Calculated properties

When RuNiSi4 (space group P4/mmm) is calculated with DFT (PBE), the unit cell volume (Z = 1) is 85.72 Å³.

We ran MACE-MPA-0 (machine-learned potential) on CdHgTe2 (space group P3m1) and found that its unit-cell volume is 147.5 Å³ and its number of atoms in the cell is 4.

When TiSiC2 (space group R3m) is calculated with r2SCAN meta-GGA, the cell volume V (hexagonal axes, 12 atoms) is 140.5 Å³.

When Ca4Re7O28 (space group C2/c) is calculated with r2SCAN meta-GGA, the unit cell volume (Z = 4) is 2282 Å³.

When Li2NiC (space group P6/mmm) is calculated with r2SCAN+rVV10, the unit-cell volume (4 atoms) is 46.80 Å³.

When HfNbCN (space group R3m) is calculated with PET-OMat-S (machine-learned potential), the unit cell volume (hexagonal axes) is 140.0 Å³ and the number of formula units Z is 3.

We ran DFT (PBEsol) on Sn3As2SeS5 (space group P1) and found that its volume of the unit cell is 274.7 Å³ and its number of formula units Z is 1.

We ran DFT (PBEsol) on CdIrAl2 (space group Cmcm) and found that its unit cell volume is 272.5 Å³, its number of atoms in the cell is 16 and its volume per atom is 17.03 Å³.

We ran r2SCAN meta-GGA on TaP (space group I41md) and found that its volume of the conventional unit cell (8 atoms) is 125.8 Å³.

When Fe5Si2B (space group I4/mcm) is calculated with r2SCAN meta-GGA, the cell volume V (Z = 4) is 335.7 Å³.

We ran DFT-LDA on Ti4PN2S (space group P-6m2) and found that its unit cell volume is 92.14 Å³ and its number of formula units Z is 1.

We ran r2SCAN meta-GGA on Nb2Mn3Ge (space group P63/mmc) and found that its unit-cell volume (Z = 2) is 176.4 Å³.

When SnGeBi2Sb2S8 (space group R3m) is calculated with rVV10, the cell volume (hexagonal axes) is 1062 Å³ and the number of formula units Z is 3.

When In2Pd6B (space group Fm-3m) is calculated with DFT (PBEsol), the volume of the unit cell is 534.1 Å³, the number of atoms in the cell is 36 and the volume per atom is 14.84 Å³.

We ran r2SCAN meta-GGA on Sr3NbO4 (space group Pm-3m) and found that its conventional cell volume (Z = 1) is 121.5 Å³ and its volume per atom is 15.19 Å³.

We ran vdW-DF3-opt2 on Ba2La2SbAs (space group Cmcm) and found that its volume of the unit cell (24 atoms) is 838.1 Å³.

When Pd8Au2Te (space group C2/m) is calculated with PET-MAD-S 1.6 (machine-learned potential), the unit cell volume (Z = 2) is 351.3 Å³ and the volume per atom is 15.97 Å³.

We ran DFT (PBEsol) on NbMo2Ni (space group R-3m) and found that its unit cell volume (hexagonal axes) is 178.8 Å³ and its number of atoms in the cell is 12.

We ran PET-MAD-S 1.6 (machine-learned potential) on CrB-type NiB and found that its volume of the conventional unit cell is 63.06 Å³ and its number of atoms in the cell is 8.

When KMg2InO4 (space group P2/m) is calculated with r2SCAN+rVV10, the unit cell volume (16 atoms) is 187.8 Å³.

When Cu3As (space group Pm-3m) is calculated with r2SCAN meta-GGA, the volume of the conventional unit cell is 50.92 Å³ and the number of formula units Z is 1.

We ran DFT (PBEsol) on ZrNbSi4 (space group Amm2) and found that its unit cell volume is 185.8 Å³ and its number of formula units Z is 2.

When Ga3C (space group R-3m) is calculated with BEEF-vdW, the cell volume (hexagonal axes) is 183.1 Å³, the number of formula units Z is 3 and the volume per atom is 15.26 Å³.

We ran PBE+D3(BJ) on Cu2AsBr (space group P3m1) and found that its cell volume (Z = 3) is 242.4 Å³ and its volume per atom is 20.20 Å³.

When Ba2YTaO6 (space group I4/m) is calculated with r2SCAN meta-GGA, the unit cell volume (20 atoms) is 301.8 Å³ and the volume per atom is 15.09 Å³.

When LaBiReO5 (space group C2/m) is calculated with r2SCAN meta-GGA, the volume of the conventional unit cell is 483.8 Å³, the number of formula units Z is 4 and the volume per atom is 15.12 Å³.

When Zn47Cr15Zr2N64 (space group Cm) is calculated with r2SCAN meta-GGA, the unit-cell volume (256 atoms) is 2929 Å³.

When Bi2O3 (space group P-421c) is calculated with DFT (PBEsol), the volume of the unit cell (Z = 4) is 335.1 Å³ and the volume per atom is 16.75 Å³.

When CdTiN2 (space group I41/amd) is calculated with r2SCAN meta-GGA, the cell volume is 184.8 Å³ and the number of formula units Z is 4.

We ran r2SCAN+SOC on V6SnSb (space group Pm-3) and found that its cell volume is 119.1 Å³ and its number of atoms in the cell is 8.

When PdPtGe2S4Se2 (space group Cm) is calculated with optB88-vdW, the unit cell volume (20 atoms) is 462.3 Å³ and the volume per atom is 23.11 Å³.

When B11 ZrAg (space group P4/nmm) is calculated with r2SCAN meta-GGA, the cell volume is 80.03 Å³ and the number of formula units Z is 2.